First-principles data

formula	symmetry	theory	result
Ba7Mn16P16	P4/mmm	r2SCAN meta-GGA	conventional cell volume 824.1 Å³; number of atoms in the cell 39
Na3Au	P6_3/mcm	DFT (PBE)	conventional cell volume 254.4 Å³; number of atoms in the cell 8; volume per atom 31.80 Å³
BeAg2SiSe4	I-4	r2SCAN meta-GGA	conventional cell volume 357.4 Å³; number of formula units Z 2; volume per atom 22.34 Å³
HfTi2N3	P2_1/m	DFT (PBEsol)	conventional cell volume 120.7 Å³; number of formula units Z 2
Al4As3PO16	I-4	PBE+D3	conventional cell volume 742.1 Å³; number of atoms in the cell 48
K3Cu3P2	R-3m	r2SCAN+rVV10	conventional cell volume (hexagonal axes, 24 atoms) 541.9 Å³
Zr4FeNi	I422	r2SCAN meta-GGA	conventional cell volume 224.0 Å³; number of formula units Z 2
V8Re	I4/mmm	DFT (PBEsol)	conventional cell volume 235.4 Å³; number of atoms in the cell 18; volume per atom 13.08 Å³